DFT results

Calculations on a (010)-oriented surface of copper molybdenum oxide Cu₃Mo₂O₉ [P1̄] (top layer O, then O and Mo, from the bulk band edges) with DFT-HSE06 yield a valence band maximum below the vacuum level of 9.07 eV. With HISS, we obtain for a sheet of GeSbTe [Pnna] (2 layers) a valence band maximum below the vacuum level of 5.64 eV.